Q: What does DFT (r2SCAN) give for rhombohedral HgMo6Se6S2 (#148)?
A: The conventional cell volume (hexagonal axes) is 943.6 Å³, the number of atoms in the cell is 45 and the volume per atom is 20.97 Å³.

Task: estimate the DFT (PBE) result for monoclinic Tb2CoGe2 (#12).
Answer: conventional cell volume 401.4 Å³ and number of formula units Z 4

Q: What does DFT (r2SCAN) give for tetragonal Si3As4 (#121)?
A: The conventional cell volume (Z = 2) is 305.6 Å³.

Q: What does DFT (PBE) give for cubic Al (#230)?
A: The conventional cell volume (16 atoms) is 378.2 Å³.

Q: What does DFT (PBEsol) give for orthorhombic MoPd3 (#59)?
A: The conventional cell volume is 116.2 Å³ and the number of formula units Z is 2.

Q: What does DFT (r2SCAN) give for hexagonal Mg3ScN3 (#194)?
A: The conventional cell volume is 169.3 Å³, the number of formula units Z is 2 and the volume per atom is 12.09 Å³.

Task: estimate the DFT (PBE) result for Mg6STe5 (Cm).
Answer: conventional cell volume (24 atoms) 774.6 Å³

Q: What does DFT (r2SCAN) give for EuAu2InO4 (P2/m)?
A: The conventional cell volume (Z = 1) is 129.4 Å³.

Q: What does hybrid DFT (HSE06) give for tetragonal Pd3Au (#139)?
A: The conventional cell volume (Z = 2) is 124.7 Å³ and the volume per atom is 15.59 Å³.

Task: estimate the PET-OMAD-S (machine-learned potential) result for trigonal InAlSb2 (#156).
Answer: conventional cell volume (4 atoms) 126.8 Å³

Task: estimate the DFT (PBEsol) result for beta-ErH2 (Fm-3m).
Answer: conventional cell volume 136.4 Å³ and number of atoms in the cell 12

Task: estimate the DFT (r2SCAN) result for La2Ir2Cu (C2/c).
Answer: conventional cell volume (Z = 4) 430.6 Å³

Q: What does DFT (r2SCAN) give for monoclinic RhTa11N12 (#5)?
A: The conventional cell volume (48 atoms) is 517.0 Å³.

Q: What does DFT (PBEsol) give for Ga4PAs2Sb (Pm)?
A: The conventional cell volume is 187.4 Å³ and the number of formula units Z is 1.

Task: estimate the hybrid DFT (HSE06) result for tetragonal Au3InSb2 (#139).
Answer: conventional cell volume 278.5 Å³, number of atoms in the cell 12 and volume per atom 23.20 Å³

Task: estimate the HSE12 result for Nb2TaW6 (C2/m).
Answer: conventional cell volume 294.0 Å³ and number of formula units Z 2

Task: estimate the vdW-DF3-opt2 result for monoclinic LaCO (#12).
Answer: conventional cell volume 204.1 Å³ and number of formula units Z 4

Q: What does TM give for tetragonal Al2SnS (#122)?
A: The conventional cell volume (16 atoms) is 388.4 Å³.

Task: estimate the DFT (r2SCAN) result for tetragonal DyMn12 (#119).
Answer: conventional cell volume (Z = 2) 413.1 Å³

Task: estimate the DFT (r2SCAN) result for MnPdGe (P-62m).
Answer: conventional cell volume 135.0 Å³ and number of atoms in the cell 9

Q: What does rev-vdW-DF2 give for rhombohedral LaFI2 (#160)?
A: The conventional cell volume (hexagonal axes, 12 atoms) is 372.5 Å³.

Q: What does DFT (r2SCAN) give for orthorhombic Rb2CdO2 (#60)?
A: The conventional cell volume (20 atoms) is 423.6 Å³ and the volume per atom is 21.18 Å³.

Q: What does PW91 give for cristobalite-type AlPO4 (#82)?
A: The conventional cell volume (12 atoms) is 178.5 Å³.

Q: What does hybrid DFT (HSE06) give for SmAlO3 perovskite?
A: The conventional cell volume (20 atoms) is 208.4 Å³.

Q: What does DFT (r2SCAN) give for LaZrSi (P4/nmm)?
A: The conventional cell volume is 150.8 Å³ and the number of formula units Z is 2.

Q: What does r²SCAN+rVV10 give for tetragonal MgZnGe (#129)?
A: The conventional cell volume (Z = 2) is 106.5 Å³ and the volume per atom is 17.75 Å³.

Task: estimate the r²SCAN+rVV10 result for tetragonal La2SbN (#129).
Answer: conventional cell volume (Z = 2) 214.6 Å³

Q: What does r²SCANh give for K3Mo10O30 (C2/m)?
A: The conventional cell volume (Z = 2) is 1214 Å³.

Task: estimate the r²SCAN+rVV10 result for Sc2Sn2O5 (Pcca).
Answer: conventional cell volume 532.8 Å³ and number of atoms in the cell 36

Task: estimate the DFT (PBEsol) result for rhombohedral TlBiSeTe (#160).
Answer: conventional cell volume (hexagonal axes, Z = 3) 372.3 Å³ and volume per atom 31.02 Å³

Q: What does DFT (LDA) give for BaSi6 (Cmcm)?
A: The conventional cell volume is 541.4 Å³ and the number of atoms in the cell is 28.

Q: What does DFT (r2SCAN) give for orthorhombic TbTiTaN4 (#62)?
A: The conventional cell volume is 320.9 Å³ and the number of formula units Z is 4.